First-principles data

DFT (r2SCAN) run on delta-Ga finished: free-carrier plasma frequency = 6.67 eV, rms electron group velocity at EF = 9.50 ×10⁵ m/s, ρλ = 11.2 ×10⁻¹⁶ Ω m², smallest principal plasma frequency = 6.61 eV, plasma frequency along the direction where it is highest = 6.79 eV, resistivity × MFP along the best axis = 10.5 ×10⁻¹⁶ Ω m²
DFT (r2SCAN) run on AgGaSn3 [C2/m] finished: free-carrier plasma frequency = 4.61 eV, rms electron group velocity at EF = 7.66 ×10⁵ m/s, ρλ = 19.1 ×10⁻¹⁶ Ω m², smallest principal plasma frequency = 4.13 eV, plasma frequency along the direction where it is highest = 5.22 eV, resistivity × MFP along the best axis = 15.1 ×10⁻¹⁶ Ω m²
DFT (r2SCAN) run on Ti4NiAg [P4/mmm] finished: free-carrier plasma frequency = 3.07 eV, rms electron group velocity at EF = 2.85 ×10⁵ m/s, ρλ = 16.3 ×10⁻¹⁶ Ω m², smallest principal plasma frequency = 3.06 eV, plasma frequency along the direction where it is highest = 3.10 eV, resistivity × MFP along the best axis = 15.8 ×10⁻¹⁶ Ω m²
DFT (r2SCAN) run on Sc8Ru2In [Imm2] finished: free-carrier plasma frequency = 1.73 eV, rms electron group velocity at EF = 1.91 ×10⁵ m/s, ρλ = 33.6 ×10⁻¹⁶ Ω m², smallest principal plasma frequency = 1.19 eV, plasma frequency along the direction where it is highest = 1.98 eV, resistivity × MFP along the best axis = 26.7 ×10⁻¹⁶ Ω m²
DFT (r2SCAN) run on Zr5AgIn4 [P4/mmm] finished: free-carrier plasma frequency = 3.87 eV, rms electron group velocity at EF = 4.74 ×10⁵ m/s, ρλ = 16.6 ×10⁻¹⁶ Ω m², smallest principal plasma frequency = 2.32 eV, plasma frequency along the direction where it is highest = 4.44 eV, resistivity × MFP along the best axis = 12.7 ×10⁻¹⁶ Ω m²
DFT (r2SCAN) run on CaLa4Ga5 [P4/mmm] finished: free-carrier plasma frequency = 3.58 eV, rms electron group velocity at EF = 5.30 ×10⁵ m/s, ρλ = 23.3 ×10⁻¹⁶ Ω m², smallest principal plasma frequency = 3.14 eV, plasma frequency along the direction where it is highest = 3.78 eV, resistivity × MFP along the best axis = 20.1 ×10⁻¹⁶ Ω m²
DFT (r2SCAN) run on HfTiGa2 [P4/mmm] finished: free-carrier plasma frequency = 4.68 eV, rms electron group velocity at EF = 5.18 ×10⁵ m/s, ρλ = 12.5 ×10⁻¹⁶ Ω m², smallest principal plasma frequency = 4.30 eV, plasma frequency along the direction where it is highest = 4.86 eV, resistivity × MFP along the best axis = 12.0 ×10⁻¹⁶ Ω m²
DFT (r2SCAN) run on Ta5Tc3 [P4/mmm] finished: free-carrier plasma frequency = 5.23 eV, rms electron group velocity at EF = 7.79 ×10⁵ m/s, ρλ = 14.6 ×10⁻¹⁶ Ω m², smallest principal plasma frequency = 4.17 eV, plasma frequency along the direction where it is highest = 5.68 eV, resistivity × MFP along the best axis = 12.5 ×10⁻¹⁶ Ω m²
DFT (r2SCAN) run on BiNiTe [Pmn21] finished: free-carrier plasma frequency = 4.26 eV, rms electron group velocity at EF = 5.14 ×10⁵ m/s, ρλ = 14.9 ×10⁻¹⁶ Ω m², smallest principal plasma frequency = 3.97 eV, plasma frequency along the direction where it is highest = 4.52 eV, resistivity × MFP along the best axis = 13.2 ×10⁻¹⁶ Ω m²
r2SCAN+rVV10 run on BaGaBi2 [P4/mmm] finished: free-carrier plasma frequency = 5.55 eV, rms electron group velocity at EF = 9.65 ×10⁵ m/s, ρλ = 16.5 ×10⁻¹⁶ Ω m², smallest principal plasma frequency = 3.16 eV, plasma frequency along the direction where it is highest = 6.42 eV, resistivity × MFP along the best axis = 12.9 ×10⁻¹⁶ Ω m²
DFT (r2SCAN) run on LaScMg2 [P4/mmm] finished: free-carrier plasma frequency = 3.12 eV, rms electron group velocity at EF = 3.20 ×10⁵ m/s, ρλ = 17.3 ×10⁻¹⁶ Ω m², smallest principal plasma frequency = 3.05 eV, plasma frequency along the direction where it is highest = 3.26 eV, resistivity × MFP along the best axis = 16.6 ×10⁻¹⁶ Ω m²
DFT (r2SCAN) run on La2Ir4Ga3Sn [P-4m2] finished: free-carrier plasma frequency = 3.73 eV, rms electron group velocity at EF = 4.54 ×10⁵ m/s, ρλ = 17.5 ×10⁻¹⁶ Ω m², smallest principal plasma frequency = 2.87 eV, plasma frequency along the direction where it is highest = 4.10 eV, resistivity × MFP along the best axis = 14.5 ×10⁻¹⁶ Ω m²
DFT (r2SCAN) run on Ti5Zn2C3 [R-3m] finished: free-carrier plasma frequency = 3.77 eV, rms electron group velocity at EF = 4.27 ×10⁵ m/s, ρλ = 15.5 ×10⁻¹⁶ Ω m², smallest principal plasma frequency = 1.50 eV, plasma frequency along the direction where it is highest = 4.50 eV, resistivity × MFP along the best axis = 11.1 ×10⁻¹⁶ Ω m²
DFT (r2SCAN) run on Ti4Mn3Pt [Pmmm] finished: free-carrier plasma frequency = 3.89 eV, rms electron group velocity at EF = 4.25 ×10⁵ m/s, ρλ = 15.3 ×10⁻¹⁶ Ω m², smallest principal plasma frequency = 3.35 eV, plasma frequency along the direction where it is highest = 4.51 eV, resistivity × MFP along the best axis = 11.1 ×10⁻¹⁶ Ω m²
DFT (r2SCAN) run on Ti5Ir4Pd [P4/mmm] finished: free-carrier plasma frequency = 3.94 eV, rms electron group velocity at EF = 3.29 ×10⁵ m/s, ρλ = 11.3 ×10⁻¹⁶ Ω m², smallest principal plasma frequency = 2.81 eV, plasma frequency along the direction where it is highest = 4.40 eV, resistivity × MFP along the best axis = 9.04 ×10⁻¹⁶ Ω m²
DFT (r2SCAN) run on Sc2Cu3Ga5 [Cmc21] finished: free-carrier plasma frequency = 3.72 eV, rms electron group velocity at EF = 4.78 ×10⁵ m/s, ρλ = 18.3 ×10⁻¹⁶ Ω m², smallest principal plasma frequency = 2.23 eV, plasma frequency along the direction where it is highest = 4.75 eV, resistivity × MFP along the best axis = 11.9 ×10⁻¹⁶ Ω m²
DFT (r2SCAN) run on TiNbV [P4/nmm] finished: free-carrier plasma frequency = 4.18 eV, rms electron group velocity at EF = 3.27 ×10⁵ m/s, ρλ = 10.0 ×10⁻¹⁶ Ω m², smallest principal plasma frequency = 2.17 eV, plasma frequency along the direction where it is highest = 4.89 eV, resistivity × MFP along the best axis = 7.44 ×10⁻¹⁶ Ω m²
DFT (r2SCAN) run on Mn3B [Cmcm] finished: free-carrier plasma frequency = 1.89 eV, rms electron group velocity at EF = 2.53 ×10⁵ m/s, ρλ = 36.2 ×10⁻¹⁶ Ω m², smallest principal plasma frequency = 1.62 eV, plasma frequency along the direction where it is highest = 2.15 eV, resistivity × MFP along the best axis = 28.7 ×10⁻¹⁶ Ω m²
DFT (r2SCAN) run on VRh2 [Pnma] finished: free-carrier plasma frequency = 2.96 eV, rms electron group velocity at EF = 2.38 ×10⁵ m/s, ρλ = 14.5 ×10⁻¹⁶ Ω m², smallest principal plasma frequency = 2.71 eV, plasma frequency along the direction where it is highest = 3.27 eV, resistivity × MFP along the best axis = 11.4 ×10⁻¹⁶ Ω m²
DFT (r2SCAN) run on CaLaNi2Pt6B2 [Cmmm] finished: free-carrier plasma frequency = 2.78 eV, rms electron group velocity at EF = 3.34 ×10⁵ m/s, ρλ = 24.4 ×10⁻¹⁶ Ω m², smallest principal plasma frequency = 2.53 eV, plasma frequency along the direction where it is highest = 2.98 eV, resistivity × MFP along the best axis = 22.2 ×10⁻¹⁶ Ω m²
DFT (r2SCAN) run on YIn8 [I4/mmm] finished: free-carrier plasma frequency = 5.54 eV, rms electron group velocity at EF = 8.14 ×10⁵ m/s, ρλ = 14.3 ×10⁻¹⁶ Ω m², smallest principal plasma frequency = 5.18 eV, plasma frequency along the direction where it is highest = 5.72 eV, resistivity × MFP along the best axis = 13.6 ×10⁻¹⁶ Ω m²
r2SCAN+rVV10 run on CsCuPaTe4 [P21/m] finished: free-carrier plasma frequency = 2.01 eV, rms electron group velocity at EF = 5.60 ×10⁵ m/s, ρλ = 70.5 ×10⁻¹⁶ Ω m², smallest principal plasma frequency = 0.06 eV, plasma frequency along the direction where it is highest = 3.49 eV, resistivity × MFP along the best axis = 23.5 ×10⁻¹⁶ Ω m²
r2SCAN+rVV10 run on Cu2Te2Se5 [C2/m] finished: free-carrier plasma frequency = 1.06 eV, rms electron group velocity at EF = 2.53 ×10⁵ m/s, ρλ = 123 ×10⁻¹⁶ Ω m², smallest principal plasma frequency = 0.75 eV, plasma frequency along the direction where it is highest = 1.31 eV, resistivity × MFP along the best axis = 91.0 ×10⁻¹⁶ Ω m²
DFT (r2SCAN) run on Y3MgCu4 [R-3m] finished: free-carrier plasma frequency = 4.09 eV, rms electron group velocity at EF = 4.53 ×10⁵ m/s, ρλ = 14.5 ×10⁻¹⁶ Ω m², smallest principal plasma frequency = 4.03 eV, plasma frequency along the direction where it is highest = 4.21 eV, resistivity × MFP along the best axis = 14.2 ×10⁻¹⁶ Ω m²
DFT (r2SCAN) run on HfZrTiAl [I-4m2] finished: free-carrier plasma frequency = 2.92 eV, rms electron group velocity at EF = 2.25 ×10⁵ m/s, ρλ = 14.9 ×10⁻¹⁶ Ω m², smallest principal plasma frequency = 1.81 eV, plasma frequency along the direction where it is highest = 3.34 eV, resistivity × MFP along the best axis = 11.8 ×10⁻¹⁶ Ω m²
DFT (r2SCAN) run on La2Ni [P-62m] finished: free-carrier plasma frequency = 3.06 eV, rms electron group velocity at EF = 2.96 ×10⁵ m/s, ρλ = 17.3 ×10⁻¹⁶ Ω m², smallest principal plasma frequency = 2.89 eV, plasma frequency along the direction where it is highest = 3.38 eV, resistivity × MFP along the best axis = 13.3 ×10⁻¹⁶ Ω m²
DFT (r2SCAN) run on ZrNiRhPt [Pmmm] finished: free-carrier plasma frequency = 4.29 eV, rms electron group velocity at EF = 4.75 ×10⁵ m/s, ρλ = 14.6 ×10⁻¹⁶ Ω m², smallest principal plasma frequency = 3.84 eV, plasma frequency along the direction where it is highest = 4.57 eV, resistivity × MFP along the best axis = 12.8 ×10⁻¹⁶ Ω m²
DFT (r2SCAN) run on La2MnPd3P4 [P-4m2] finished: free-carrier plasma frequency = 2.55 eV, rms electron group velocity at EF = 3.76 ×10⁵ m/s, ρλ = 32.7 ×10⁻¹⁶ Ω m², smallest principal plasma frequency = 1.79 eV, plasma frequency along the direction where it is highest = 2.85 eV, resistivity × MFP along the best axis = 27.8 ×10⁻¹⁶ Ω m²
r2SCAN+rVV10 run on CoNb2Se6 [C2/m] finished: free-carrier plasma frequency = 1.84 eV, rms electron group velocity at EF = 4.78 ×10⁵ m/s, ρλ = 72.7 ×10⁻¹⁶ Ω m², smallest principal plasma frequency = 0.17 eV, plasma frequency along the direction where it is highest = 3.11 eV, resistivity × MFP along the best axis = 25.8 ×10⁻¹⁶ Ω m²
DFT (r2SCAN) run on SrAgIn [Imm2] finished: free-carrier plasma frequency = 3.45 eV, rms electron group velocity at EF = 4.99 ×10⁵ m/s, ρλ = 23.9 ×10⁻¹⁶ Ω m², smallest principal plasma frequency = 2.53 eV, plasma frequency along the direction where it is highest = 4.30 eV, resistivity × MFP along the best axis = 17.7 ×10⁻¹⁶ Ω m²
DFT (r2SCAN) run on Mg2Zn3Ga [Cm] finished: free-carrier plasma frequency = 7.30 eV, rms electron group velocity at EF = 11.8 ×10⁵ m/s, ρλ = 11.2 ×10⁻¹⁶ Ω m², smallest principal plasma frequency = 7.03 eV, plasma frequency along the direction where it is highest = 7.54 eV, resistivity × MFP along the best axis = 10.5 ×10⁻¹⁶ Ω m²
DFT (r2SCAN) run on V4W4Mo3 [I4/mmm] finished: free-carrier plasma frequency = 6.43 eV, rms electron group velocity at EF = 6.85 ×10⁵ m/s, ρλ = 8.91 ×10⁻¹⁶ Ω m², smallest principal plasma frequency = 5.64 eV, plasma frequency along the direction where it is highest = 6.80 eV, resistivity × MFP along the best axis = 7.98 ×10⁻¹⁶ Ω m²